Calculated properties

r²SCAN+rVV10 gives RuIrO5 (ruthenium iridium oxide) (P42/mnm) a unit cell volume (28 atoms) of 310.2 Å³.
r²SCAN+U gives CoGaTeO6 (C2/c) a unit-cell volume (36 atoms) of 376.2 Å³.
r²SCAN+rVV10 predicts that C15H17BrN2O4 (P21) has a conventional cell volume (78 atoms) of 755.8 Å³.
HSE06 gives spinel ZnGa2O4 a volume of the unit cell (Z = 8) of 581.3 Å³ and a volume per atom of 10.38 Å³.